Calculated properties

Crystal; Symmetry; System; Theory; n_film(365 nm); Imaginary refractive index k of the film at 365 nm
monoclinic Cu2CdSnTe2S2; C2; gap: own, wavelength: 365, period: 100, width: 30, height: 150; r2SCAN+rVV10, with independent particles; 3.20; 1.14
Mo2CuGa2Al3; P-4m2; gap: HSE06, wavelength: 365, period: 100, width: 30, height: 150; r2SCAN, with independent particles; 3.96; 2.76
TlPb2LaSnSe5; R3m; gap: G0W0, wavelength: 365, period: 100, width: 30, height: 150; r2SCAN with the gap of G₀W₀@r2SCAN, with independent particles; 4.26; 2.42
monoclinic Co3Pd4; C2/m; gap: HSE06, wavelength: 365, period: 100, width: 30, height: 150; PBEsol, with independent particles; 1.60; 3.17